Calculated properties

orthorhombic CaNb$_2$O$_4$ [Pbcm, #57], calculated at 300 K
functional: r2SCAN meta-GGA
third-order anharmonic force in classically sampled thermal configurations as a percent of the harmonic force: 11
percentage of the inverse lifetime of heat-carrying phonons due to four-phonon collisions: 3
off-diagonal contribution to lattice thermal conductivity in percent: 1

trigonal Ba$_3$NiSn$_2$O$_9$ [P$\bar{3}$m1, #164], calculated at 600 K
functional: r2SCAN+U
third-order anharmonic force in classically sampled thermal configurations as a percent of the harmonic force: 29
percentage of the inverse lifetime of heat-carrying phonons due to four-phonon collisions: 12
off-diagonal contribution to lattice thermal conductivity in percent: 29

marcasite lithium superoxide [Pnnm, #58], calculated at 300 K
functional: r2SCAN meta-GGA
third-order anharmonic force in classically sampled thermal configurations as a percent of the harmonic force: 22
percentage of the inverse lifetime of heat-carrying phonons due to four-phonon collisions: 15
off-diagonal contribution to lattice thermal conductivity in percent: 7

SnRuSbO6 [P42nm], at 300 K
functional: r2SCAN meta-GGA
third-order anharmonic force in classically sampled thermal configurations as a percent of the harmonic force: 13
percentage of the inverse lifetime of heat-carrying phonons due to four-phonon collisions: 4
off-diagonal contribution to lattice thermal conductivity in percent: 1

orthorhombic MgPd$_2$PtO$_6$ [Cmmm, #65], calculated at 300 K
functional: r2SCAN meta-GGA
third-order anharmonic force in classically sampled thermal configurations as a percent of the harmonic force: 13
percentage of the inverse lifetime of heat-carrying phonons due to four-phonon collisions: 9
off-diagonal contribution to lattice thermal conductivity in percent: 1

AsP [R-3m], at 600 K
functional: r2SCAN+rVV10
third-order anharmonic force in classically sampled thermal configurations as a percent of the harmonic force: 24
percentage of the inverse lifetime of heat-carrying phonons due to four-phonon collisions: 25
off-diagonal contribution to lattice thermal conductivity in percent: 1

monoclinic NiAu$_2$F$_8$ [P2$_1$/c, #14], calculated at 600 K
functional: r2SCAN+U
third-order anharmonic force in classically sampled thermal configurations as a percent of the harmonic force: 24
percentage of the inverse lifetime of heat-carrying phonons due to four-phonon collisions: 26
off-diagonal contribution to lattice thermal conductivity in percent: 37

cubic ferric oxide [Ia$\bar{3}$, #206], calculated at 600 K
functional: r2SCAN+U
third-order anharmonic force in classically sampled thermal configurations as a percent of the harmonic force: 21
percentage of the inverse lifetime of heat-carrying phonons due to four-phonon collisions: 6
off-diagonal contribution to lattice thermal conductivity in percent: 28